Calculated properties

Formula & Space group & Theory & M$_{tot}$ per f.u. [μ_B] \\
\hline
Ru$_2$TeO$_6$ & P4$_2$/mnm & hybrid DFT (HSE06) & 0.00 \\
CsBi$_2$Br$_7$ & P4$_2$/m & HSEsol & 0.00 \\
Th$_2$Sb$_2$AsS & P4mm & DFT (PBEsol) & 0.00 \\
Ni2RhCu & Cm & DFT (r2SCAN) & 2.1 \\